We ran G₀W₀@r2SCAN on orthorhombic NOCl in Pnma, orthorhombic (start: r²SCAN) and found that its minimum direct band gap E_g (G0W0 on r2SCAN) is 3.94 eV and its G₀W₀/r²SCAN gap difference E_g(direct) − E_g(fundamental) is 0.09 eV.